DFT results

Ca2SrO3 (P-3m1) / PBEsol / B0: 107 GPa
Ti6AgBi2 (P-62m) / r²SCAN / occupation n_3d per Ti atom: 3.0 / occupied Ti 3d band center relative to the Fermi level: -1.24 eV / occupation n_4d per Ag atom: 9.6 / occupied Ag 4d band center relative to the Fermi level: -6.01 eV / occupation n_6s per Bi atom: 1.6 / occupied Bi 6s band center relative to the Fermi level: -11.96 eV
BaMg2O3 (Cmc21) / r²SCAN / heat of formation: -2.81 eV per atom
Hf2VSe3Te3 (Cm), two-dimensional (2D) nanosheet, 1 layer / rVV10 / cleavage energy Ecl: 0.40 J/m2